Simulation summary

r2SCAN meta-GGA predicts that rhombohedral Hf₂BBi (No. 166) has a color coordinate L* of 81, a CIE 1976 a* coordinate of 1, a CIELAB yellow-blue coordinate b* of 6 and a CIELAB chroma of 6. r2SCAN meta-GGA gives hexagonal Ga₃CrSc₂ (No. 194) a color coordinate L* of 76, a CIE 1976 a* coordinate of 1, a CIELAB yellow-blue coordinate b* of 1 and a CIELAB chroma of 1. r2SCAN+rVV10 predicts that monoclinic PtTe₅ (No. 10) has a color coordinate L* of 86, a CIE 1976 a* coordinate of 2, a CIELAB yellow-blue coordinate b* of 1 and a CIELAB chroma of 2. r2SCAN meta-GGA predicts that rhombohedral In₂Ag₄MgSr (No. 166) has a color coordinate L* of 82, a CIE 1976 a* coordinate of 11, a CIELAB yellow-blue coordinate b* of -2 and a CIELAB chroma of 12. r2SCAN+rVV10 predicts that orthorhombic Bi₄Zn₃Ca₂ (No. 64) has a color coordinate L* of 82, a CIE 1976 a* coordinate of -2, a CIELAB yellow-blue coordinate b* of 1 and a CIELAB chroma of 2. r2SCAN meta-GGA predicts that Ba2Au4Ga3Sn (P-4m2) has a color coordinate L* of 85, a CIE 1976 a* coordinate of -1, a CIELAB yellow-blue coordinate b* of 5 and a CIELAB chroma of 5. r2SCAN meta-GGA predicts that tetragonal Pt₃TiCa₂Si₄ (No. 115) has a color coordinate L* of 82, a CIE 1976 a* coordinate of -5, a CIELAB yellow-blue coordinate b* of 10 and a CIELAB chroma of 11. r2SCAN meta-GGA predicts that ZrTi2NbN4 (P2/m) has a color coordinate L* of 92, a CIE 1976 a* coordinate of -4, a CIELAB yellow-blue coordinate b* of 24 and a CIELAB chroma of 24. r2SCAN meta-GGA gives hexagonal Al₃Zr₅C (No. 193) a color coordinate L* of 77, a CIE 1976 a* coordinate of 0.00, a CIELAB yellow-blue coordinate b* of 0.00 and a CIELAB chroma of 0.00. r2SCAN meta-GGA predicts that titanium tin carbide MAX phase has a color coordinate L* of 75, a CIE 1976 a* coordinate of -2, a CIELAB yellow-blue coordinate b* of 0.00 and a CIELAB chroma of 2. r2SCAN meta-GGA gives cubic AgPdSc₄ (No. 216) a color coordinate L* of 81, a CIE 1976 a* coordinate of -4, a CIELAB yellow-blue coordinate b* of 10 and a CIELAB chroma of 11. r2SCAN meta-GGA gives La3Mg2Ga9 (Immm) a color coordinate L* of 82, a CIE 1976 a* coordinate of 0.00, a CIELAB yellow-blue coordinate b* of 0.00 and a CIELAB chroma of 1. r2SCAN meta-GGA predicts that tetragonal Sn₄ZnIr₃Sr₂ (No. 115) has a color coordinate L* of 79, a CIE 1976 a* coordinate of -6, a CIELAB yellow-blue coordinate b* of 6 and a CIELAB chroma of 8. r2SCAN meta-GGA predicts that Sr2Pd3 (Cmce) has a color coordinate L* of 73, a CIE 1976 a* coordinate of 0.00, a CIELAB yellow-blue coordinate b* of 0.00 and a CIELAB chroma of 1. r2SCAN meta-GGA predicts that Zr2ZnGe (P21/m) has a color coordinate L* of 72, a CIE 1976 a* coordinate of 1, a CIELAB yellow-blue coordinate b* of 1 and a CIELAB chroma of 2. r2SCAN meta-GGA gives LaIrIn4Ga (P4/mmm) a color coordinate L* of 82, a CIE 1976 a* coordinate of 0.00, a CIELAB yellow-blue coordinate b* of 5 and a CIELAB chroma of 5. r2SCAN meta-GGA predicts that hexagonal Al₆Zn₂Rh (No. 189) has a color coordinate L* of 87, a CIE 1976 a* coordinate of -1, a CIELAB yellow-blue coordinate b* of -1 and a CIELAB chroma of 1. r2SCAN meta-GGA predicts that monoclinic Sn₂Au₇Ag₃ (No. 10) has a color coordinate L* of 91, a CIE 1976 a* coordinate of 0.00, a CIELAB yellow-blue coordinate b* of 10 and a CIELAB chroma of 10. r2SCAN+rVV10 gives monoclinic Sn₂TlBr₆ (No. 12) a color coordinate L* of 49, a CIE 1976 a* coordinate of 17, a CIELAB yellow-blue coordinate b* of 13 and a CIELAB chroma of 21. r2SCAN meta-GGA predicts that tetragonal ZnAg₄Mg₅ (No. 123) has a color coordinate L* of 92, a CIE 1976 a* coordinate of -1, a CIELAB yellow-blue coordinate b* of -2 and a CIELAB chroma of 2. r2SCAN meta-GGA predicts that monoclinic InPd₂Ca₈ (No. 12) has a color coordinate L* of 82, a CIE 1976 a* coordinate of -1, a CIELAB yellow-blue coordinate b* of 9 and a CIELAB chroma of 9. r2SCAN meta-GGA gives NiPSe (Pmn21) a color coordinate L* of 75, a CIE 1976 a* coordinate of -3, a CIELAB yellow-blue coordinate b* of -3 and a CIELAB chroma of 4. r2SCAN meta-GGA predicts that monoclinic W₃Sc₂Si₄ (No. 14) has a color coordinate L* of 75, a CIE 1976 a* coordinate of 2, a CIELAB yellow-blue coordinate b* of 2 and a CIELAB chroma of 3. r2SCAN meta-GGA gives Pt7ZnGe2 (I4/mmm) a color coordinate L* of 83, a CIE 1976 a* coordinate of -1, a CIELAB yellow-blue coordinate b* of 2 and a CIELAB chroma of 2.